Computed values

r²SCAN+rVV10 gives CsLiBeCl4 (cesium lithium beryllium chloride) (I-4) a net magnetic moment of 0.00 μB/formula unit.

PBEsol gives LaCo2SbAs (Fmm2) (remark: another spin order may be lower) a magnetic moment per formula unit of 1.61 μB.

r2SCAN gives FeRh3Sb8 (P2/m) a total magnetic moment per formula unit of 0.00 μB.

rev-vdW-DF2 predicts that α-MoCl3 (remark: other calculations of this phase find no net moment) has a total magnetic moment of 1.0 μB per formula unit.